First-principles data

compound; space group; case; functional; remark; result
Cu2ZnSiSe4; Pmn21; P on Si's site; r²SCAN with HSE06 band edges; -; "donor level (+/0) above E_v 0.85 eV; donor level (+/0) below E_c 0.83 eV; acceptor level (0/−) above E_v 1.23 eV; acceptor level (0/−) below E_c 0.45 eV"
VNi; I4₁/amd, no. 141; -; RPA@PBEsol; doubtful: it includes the strain energy of another functional's geometry; formation energy from the elements -0.06 eV/atom
Ta₂MoN₅; P2₁/c, no. 14; -; DFT-r2SCAN; -; calculated band gap 0.00 eV
ScNbFe3Ni; R3m; -; revTPSS; -; formation energy from the elements -0.20 eV/atom
Mg14NbCu; P-6m2; -; DFT-r2SCAN; -; bulk modulus B 44 GPa
C₁₆H₃₄Cu₂N₈O₂PtS₄; P1̄, no. 2; -; DFT-HSE06; -; calculated band gap 3.19 eV
Mg₂SeS(101̄7) surface; R3̄m, no. 166; top layer half a layer of S, then Mg, from the bulk band edges; DFT-r2SCAN; -; E_vac − E_VBM 5.72 eV
Ag₂Al; P6̄2m, no. 189; neutral Al interstitial, cell size N_atoms = 27; DFT-r2SCAN; -; maximum change in position of a host atom 1.267 Å